Simulation summary

Task: estimate the MACE-MPA-0 (machine-learned potential) result for ordered BaAl₁.₅In₀.₅O₄ (No. 143).
Answer: unit-cell volume 231.5 Å³ and number of atoms in the cell 14

Q: What does PET-OMat-S (machine-learned potential) give for Ru₃Ta (No. 221)?
A: The unit-cell volume is 59.16 Å³ and the number of formula units Z is 1.

Q: What does r2SCAN meta-GGA give for MgCs₄S₃ (No. 2)?
A: The unit-cell volume (Z = 2) is 567.4 Å³.

Q: What does PET-OMAD-S (machine-learned potential) give for Pt₄V₃Hf (No. 107)?
A: The unit-cell volume (Z = 2) is 241.0 Å³ and the volume per atom is 15.06 Å³.

Task: estimate the PET-OMat-S (machine-learned potential) result for L10 NiFe.
Answer: unit-cell volume (Z = 1) 22.39 Å³

Task: estimate the r2SCAN meta-GGA result for FeRbO₂ (No. 122).
Answer: unit-cell volume (Z = 4) 268.3 Å³

Task: estimate the r²SCAN+rVV10 result for Al₄CoNiIr₂ (No. 65).
Answer: unit-cell volume (16 atoms) 198.9 Å³

Q: What does r2SCAN meta-GGA give for BiInNi₄Lu₂ (No. 123)?
A: The unit-cell volume is 131.9 Å³, the number of atoms in the cell is 8 and the volume per atom is 16.49 Å³.

Task: estimate the r2SCAN meta-GGA result for VNb₂Ti₆ (No. 12).
Answer: unit-cell volume (36 atoms) 622.1 Å³

Task: estimate the r2SCAN meta-GGA result for NbSi₃C₂Ge₂ (No. 115).
Answer: unit-cell volume (Z = 1) 117.0 Å³

Task: estimate the r2SCAN meta-GGA result for Ga₂PtLaGe (No. 42).
Answer: unit-cell volume 402.4 Å³ and number of atoms in the cell 20

Task: estimate the PET-OMAD-S (machine-learned potential) result for IrTa (No. 51).
Answer: unit-cell volume (Z = 6) 187.4 Å³